Cd4TeSe2S (space group I-42m) | r2SCAN+rVV10 | specific heat at constant volume at 298 K: 0.249 J/(g K)
Cs2CeHgCl6 (space group Pmmn) | r2SCAN+rVV10 | E_hull: 148 meV atom⁻¹ | cohesive energy: 3.53 eV/atom | mass per unit volume: 3.53 g/cm3 | formation enthalpy with spin-orbit coupling: -2.069 eV/atom
CoTa4C2 (space group No. 63) | r2SCAN | total magnetic moment per atom: 0.00 μ_B/atom
SrRh4As3 (space group P4/mmm) | r2SCAN | interband ε2 at 0.5 eV: 39 | interband ε2 at 0.75 eV: 23 | interband ε2 at 1 eV: 24 | interband ε2 at 1.25 eV: 24 | interband ε2 at 1.5 eV: 33 | interband ε2 at 2 eV: 18